Computed values

We ran r2SCANh on MoCaO3 (space group Pnma, no. 62) and found that its calculated smallest direct gap is 1.04 eV, its calculated density is 5.17 g/cc and its formation energy ΔEcp relative to the most competing phases is 18 meV/atom. In the lab, it shows a density of 5.171 g/cm³ (perovskite type, X-ray cell volume).
When B4 MgSe (uniaxially strained by +1.5% along [1-100]) is calculated with ωB97X, the calculated direct gap Eg,dir is 7.965 eV. When unstrained MgSe (zinc blende, F-43m) is measured, the band gap is 4.05 eV (300 K).
We ran r²SCAN on AlIn2Ba2 (space group C2/m, no. 12) and found that its Fermi-level DOS projected onto Ba 5d orbitals (per eV per Ba atom) is 0.44, its Fermi-level DOS projected onto In 5s orbitals (per eV per In atom) is 0.023, its Fermi-level DOS projected onto In 5p orbitals (per eV per In atom) is 0.46 and its Fermi-level DOS projected onto Al 3p orbitals (per eV per Al atom) is 0.24.
When SnNa4O3 (space group Cc, no. 9) is calculated with r²SCAN (remark: signs depend on the cell's orientation), the bare electronic contribution to r51 is 2.70 pm/V, the bare electronic contribution to r13 is 2.77 pm/V, the bare electronic contribution to r31 is -1.41 pm/V, the bare electronic contribution to r53 is -1.38 pm/V, the bare electronic contribution to r11 is -1.32 pm/V and the bare electronic contribution to r23 is -0.51 pm/V.
We ran r2SCAN and r2SCAN+rVV10 on SnP2Se6 (space group R3, no. 146) (remark: signs depend on the cell's orientation) and found that its bare electronic contribution to r33 is 3.98 pm/V, its bare electronic contribution to r22 is -2.37 pm/V, its bare electronic contribution to r11 is -0.29 pm/V, its bare electronic contribution to r51 is -0.14 pm/V, its bare electronic contribution to r41 is 0.00 pm/V and its bare electronic contribution to r13 is -0.09 pm/V.
When Na2LiMgH5 (space group Cmc21) is calculated with HSE06, the calculated smallest direct gap is 3.79 eV and the calculated Eg (with SOC) is 3.75 eV.
We ran r²SCAN on IrNi3La2P4 (space group P-4m2, no. 115) and found that its d ln μ/d ln V of the magnetic moment μ is 1.20 and its incompressibility K is 145 GPa.
We ran PET-OMAD-S (machine-learned potential) on SnGaAl5 (space group P4/mmm, no. 123) and found that its C44 is 6.04 GPa, its ν_VRH is 0.425, its polycrystalline longitudinal sound velocity is 4.375 km/s, its vt (polycrystal) is 1.583 km/s and its θD from elastic constants is 200.6 K.
We ran r²SCAN on SnIn2Mg5 (space group Immm, no. 71) and found that its electronic density of states at the Fermi level N(EF) is 0.36 per eV per atom.
We ran r²SCAN on SrAu5Al2As (space group Pmn21) and found that its E_form is -0.51 eV per atom.
When Ca4DyO10B3 (space group Cm, no. 8) is calculated with r²SCAN (remark: signs depend on the cell's orientation), the EO coefficient r62 is -1.44 pm/V, the EO coefficient r33 is 1.04 pm/V, the EO coefficient r21 is -1.02 pm/V, the EO coefficient r42 is -1.02 pm/V, the EO coefficient r31 is 0.99 pm/V and the EO coefficient r11 is 0.93 pm/V.
When F-43m CdS(110) on I-42d CuAlTe2(110), fit 4 is calculated with r2SCAN+rVV10 with HSE06 band edges (remark: this method missed its lab check), the hole barrier from CdS into CuAlTe2 is -1.27 eV and the electron barrier from CuAlTe2 into CdS is -1.27 eV.
We ran r2SCAN+rVV10 shifted to the HSE06 gap on CsCuPaSe3 (space group Cmcm) and found that its calculated E_onset − Eg is 0.08 eV, its direct optical absorption onset E_onset at 10 μm⁻¹ is 3.74 eV, its linear absorption coefficient (direct transitions, 589 nm) is 0.00 per μm and its η_max of an ideal 0.5 μm thick solar cell (direct transitions only) is 15.6 %.
We ran r2SCAN+rVV10 on Pnma PtGe(011) on P63mc BeO(10-10) (remark: this method failed a lab check: work of separation) and found that its separation work is 0.547 J m⁻².
When C11H15NO5 (space group P-1, no. 2) is calculated with r2SCAN+rVV10, the 2p orbital population per N atom (occupied states) is 3.2 and the occupied N 2p band centre relative to the VBM is -6.33 eV.
When NbRhSi (space group Pnma) is calculated with r²SCAN, the niobium electric field gradient (Vzz) is -4.82 ×10²¹ V/m², the asymmetry parameter η of the Nb EFG tensor is 0.25, the magnitude of the Nb quadrupole coupling constant is 37.3 MHz, the highest zero-field quadrupole resonance frequency of the Nb nuclei is 6.19 MHz, the rhodium electric field gradient (Vzz) is 1.39 ×10²¹ V/m² and the asymmetry parameter η of the Rh EFG tensor is 0.16.
When Sb2S3(100) covered by AgLaOS(001) is calculated with r2SCAN+rVV10, the d_min (film–substrate) is 2.47 Å.
We ran PBEsol+DMFT on Mn2CoFe3 (space group C2/m, no. 12) and found that its maximum dynamically screened moment of a d shell in the paramagnetic state is 0.933 μB, its maximum instantaneous local moment of a d shell is 2.264 μB and its quasi-particle mass in units of the bare band mass is 2.010.
When IrNiY2B2N2 (space group P-4m2, no. 115) is calculated with r²SCAN, the 2p orbital population per B atom (occupied states) is 2.3, the band center ε_2p − EF of occupied B states is -5.27 eV, the 2p orbital population per N atom (occupied states) is 4.1 and the band center ε_2p − EF of occupied N states is -4.83 eV.
When InY4S2(100) (space group Cmcm, no. 63) (InY4S2 termination above InY4S2) is calculated with r2SCAN+rVV10, the surface energy is 1.36 J m⁻².
We ran r2SCAN+rVV10 on C9H19ClN2O2S2Si (space group Pc) and found that its E_form is -0.34 eV per atom.
When MnSr2Si2O7 (space group P-421m, no. 113) is calculated with r²SCAN, the E_form is -3.05 eV per atom.
When CdSb (space group Pbca, no. 61) is calculated with r2SCAN+rVV10, the elastic shear modulus is 21.9 GPa, the Young's modulus E is 57.2 GPa, the negative ratio of transverse to axial strain is 0.31, the calculated density is 6.74 g/cc, the incompressibility K is 49.3 GPa and the universal anisotropy index A^U is 0.31. When CdSb (Pbca) is measured, the density is 6.92 g/cm³ (orthorhombic).
When Zn2PN3 (space group Cmc21, no. 36) is calculated with r²SCAN (remark: signs depend on the cell's orientation), the EO coefficient r42 is 0.79 pm/V, the EO coefficient r23 is 0.55 pm/V, the EO coefficient r51 is 0.51 pm/V, the EO coefficient r13 is 0.44 pm/V and the EO coefficient r33 is 0.14 pm/V.